First-principles data

According to PBEsol, Ir1 Mo1 in Pnma has a reflectance at 589 nm of 59.84 % and a 193 nm refractive index of 1.174.

According to BEEF-vdW, Hf3 Se8 Sn1 in R-3m has a reflectance at 589 nm of 34.88 %, a 589 nm refractive index of 2.968, an extinction coefficient at 589 nm of 1.577, a 193 nm refractive index of 1.917 and an extinction coefficient at 193 nm of 2.236.

According to GW (G₀W₀@r2SCAN), Al1 H1 S2 in Pmn21 (remark: doubtful) has a reflectance at 589 nm of 14.23 %, a 589 nm refractive index of 2.212 and an extinction coefficient at 589 nm of 0.000.

At the PBEsol level, ordered Cd0.75Hg0.25S0.75Se0.25 in P4/mmm shows a reflectance at 589 nm of 32.84 %, a 589 nm refractive index of 3.636, a 193 nm refractive index of 1.264 and an extinction coefficient at 193 nm of 1.854.

At the PBEsol level, Cu2 O4 Pd1 Pt1 in P2/m (-1% uniaxial strain along [001]) shows a reflectance at 589 nm of 65.46 %, a 589 nm refractive index of 1.207, an extinction coefficient at 589 nm of 3.018, a 193 nm refractive index of 1.021 and an extinction coefficient at 193 nm of 1.220.

According to r2SCAN+rVV10, GaIn3As2Sb2 in Pm has a reflectance at 589 nm of 39.42 %, a 589 nm refractive index of 4.228 and an extinction coefficient at 193 nm of 2.348.